Simulation summary

BaEu2CoO5 [Immm] by r²SCAN+U → magnetic moment per atom 1.7 Bohr magnetons per atom
Hf5Ge3N [P63/mcm] by r2SCAN → electric field gradient V_zz at Ge 9.04 ×10²¹ V/m², EFG asymmetry parameter η at the Ge site 0.77, magnitude of the Ge quadrupole coupling constant 42.8 MHz, position of the highest-frequency peak in the germanium NQR spectrum 6.78 MHz, electric field gradient V_zz at N -1.38 ×10²¹ V/m², EFG asymmetry parameter η at the N site 0.00
CuNiPt2O6 [Cmmm] by HSE06 → calculated minimum vertical gap between the valence and conduction bands 2.25 eV, calculated SOC-corrected band gap 2.24 eV
SrSi2O5 [Cmce] by r2SCAN → thermal-expansion term (dE_g/dT)_TE at 300 K -0.06 meV/K, band gap shift due to zero-point lattice expansion -31 meV, band gap shift at 300 K due to zero-point and thermal lattice expansion -40 meV
FeSO4 [Pnma] by rev-vdW-DF2 → site-resolved spin magnetic moment of Fe 3.30 Bohr magnetons; vs expt.: FeSO4 (orthorhombic, Cmcm): ordered moment 4.1 μB (for Fe, 4.2 K)
film of Mg(0001) [P63/mmc] on VRh3(111) [Pm-3m] by r²SCAN+rVV10 → separation work 3.22 J m⁻², shortest film–substrate distance 2.53 Å, contact potential difference -1.33 eV
BaAuPuS3 [Cmcm] by HSE06 → calculated minimum vertical gap between the valence and conduction bands 1.93 eV
MnGaAl [Amm2] by r2SCAN → formation energy -0.2 eV atom⁻¹